Simulation summary

Ba$_{3}$Fe$_{2}$IrO$_{9}$ (P6$_{3}$mc) / r2SCAN+U / calculated electronic band gap 0.77 eV
Cs$_{2}$NaSbBr$_{6}$ (Fm$\bar{3}$m) / HSE06 / calculated electronic band gap 3.21 eV
SnI$_{2}$ (C2/m) / r2SCAN+rVV10 / calculated electronic band gap 1.82 eV; vs observed: band gap 2.4 eV
V$_{2}$RhIr$_{5}$ (P4/mmm) / r2SCAN / calculated electronic band gap 0.00 eV